Computed values

According to r²SCAN+rVV10 with HSE06 band edges, the 2D heterostructure MgCl$_{2}$/WTeS has an electron barrier from the lower sheet into the upper of 2.63 eV.

According to r²SCAN+rVV10 with HSE06 band edges, the 2D heterostructure Mo$_{x}$W$_{1-x}$S$_{2}$ (x = 0.5)/MoS$_{2}$ has an electron barrier from the lower sheet into the upper of 0.162 eV.

According to r²SCAN+rVV10 with HSE06 band edges, the 2D heterostructure BiI$_{3}$/In2Se3-tet has an electron barrier from the lower sheet into the upper of -0.651 eV.

According to r²SCAN+rVV10 with HSE06 band edges, the 2D heterostructure BiI$_{3}$/GaGeTe has an electron barrier from the lower sheet into the upper of -0.912 eV.